DFT results

compound; space group; system; theory; result
NiFeCaAs2; -; thin (100)-oriented layer, about 8 Å thick, with Bi for the outermost As; GGA-PBEsol; "⟨dNN⟩ 2.441 Å; thickness between the outermost atoms 7.558 Å; nearest-neighbor distance between a substituted site and the rest of the film 2.595 Å"
Pd2PtMg3 (101) surface; P4/mmm, no. 123; 11.5 Å film; r2SCAN meta-GGA; "⟨dNN⟩ 2.675 Å; distance between the top and bottom atomic planes of the slab 10.55 Å; separation of the closest pair of atoms 2.608 Å"